Q: What does DFT-PBEsol give for GeC3 in Imm2?
A: The average linear CTE at room temperature is 2.568 ×10⁻⁶ K⁻¹, the Gruneisen gamma at room temperature is 0.820, the isobaric heat capacity at room temperature is 50.92 J/(mol K) and the entropy at 298.15 K is 35.752 J/(mol K).

Q: What does r²SCAN+U give for monoclinic FePbP₂O₇ in P2₁/c, #14?
A: The CV,m at 50 K is 43 J/(mol K), the CV,m at 100 K is 89 J/(mol K), the CV,m at 200 K is 148 J/(mol K), the CV,m at 298 K is 186 J/(mol K), the CV,m at 600 K is 239 J/(mol K) and the CV,m at 1000 K is 260 J/(mol K).

Task: estimate the r²SCAN+rVV10 result for TlAlSe2 in I4/mcm.
Answer: CV,m at 50 K 45.6 J/(mol K), CV,m at 100 K 68.0 J/(mol K), CV,m at 200 K 86.8 J/(mol K), CV,m at 298 K 93.2 J/(mol K), CV,m at 600 K 98.0 J/(mol K) and CV,m at 1000 K 99.2 J/(mol K)

Task: estimate the DFT-r2SCAN result for triclinic Cu₁₃Ge₂ in P1̄, #2.
Answer: convex hull distance ΔE_hull 23 meV atom⁻¹, cohesive energy 3.87 eV/atom, Fermi-level density of states 0.26 per eV per atom, unrenormalised electronic heat capacity coefficient 9.2 mJ/(mol K²) and crystal density 8.99 g/cc

Q: What does r²SCAN+rVV10 give for Ga4BiAs3 in Amm2?
A: The CV,m at 50 K is 64.0 J/(mol K), the CV,m at 100 K is 127.2 J/(mol K), the CV,m at 200 K is 175.2 J/(mol K), the CV,m at 298 K is 188.0 J/(mol K), the CV,m at 600 K is 196.8 J/(mol K) and the CV,m at 1000 K is 198.4 J/(mol K).

Q: What does PBEsol+DMFT give for BaNiAuP in P4/nmm?
A: The electronic specific heat coefficient is 7.564 mJ/(mol K²).

Q: What does r²SCAN+rVV10 give for monoclinic Au₃Ba₆IBr₂ in C2/m, #12?
A: The convex hull distance ΔE_hull is 15 meV atom⁻¹, the cohesive energy is 3.72 eV/atom, the Fermi-level density of states is 0.23 per eV per atom, the unrenormalised electronic heat capacity coefficient is 6.5 mJ/(mol K²), the crystal density is 6.07 g/cc and the formation energy E_f calculated with spin–orbit coupling (SOC) is -1.295 eV/atom.

Task: estimate the r²SCAN+rVV10 result for orthorhombic AlScBa₂Te₅ in Cmc2₁, #36.
Answer: 50 K vibrational entropy 72.9 J/(mol K), 100 K vibrational entropy 173.7 J/(mol K), 200 K vibrational entropy 307.8 J/(mol K), 298 K vibrational entropy 392.4 J/(mol K), 600 K vibrational entropy 546.3 J/(mol K) and 1000 K vibrational entropy 660.6 J/(mol K)

Task: estimate the DFT-r2SCAN result for triclinic Ir₂Ni₅V₂ in P1̄, #2.
Answer: convex hull distance ΔE_hull 83 meV atom⁻¹, cohesive energy 5.42 eV/atom, Fermi-level density of states 1.00 per eV per atom, unrenormalised electronic heat capacity coefficient 21.15 mJ/(mol K²), crystal density 12.1 g/cc and formation energy E_f calculated with spin–orbit coupling (SOC) -0.217 eV/atom

Task: estimate the DFT-r2SCAN result for orthorhombic RhHoGe in Pnma, #62.
Answer: convex hull distance ΔE_hull 0.0 meV atom⁻¹, Fermi-level density of states 0.39 per eV per atom, unrenormalised electronic heat capacity coefficient 2.73 mJ/(mol K²) and crystal density 10.26 g/cc

Q: What does DFT-r2SCAN give for orthorhombic MnCa₃N₄ in Pmn2₁, #31?
A: The convex hull distance ΔE_hull is 111 meV atom⁻¹, the cohesive energy is 4.43 eV/atom, the Fermi-level density of states is 0.33 per eV per atom, the unrenormalised electronic heat capacity coefficient is 6.16 mJ/(mol K²) and the crystal density is 3.11 g/cc.

Task: estimate the PET-OMat, harmonic, on a structure that the potential relaxed and DFT didn't result for orthorhombic Cr₂BaTe₄ in Pnma, #62.
Answer: first phononic band gap edge ratio from a machine-learned interatomic potential (upper/lower, 1 when there is no gap) 1.33, zero-point energy from a machine-learned potential 22.0 meV atom⁻¹ and S_vib (298 K, MLIP) 293.3 J/(mol K)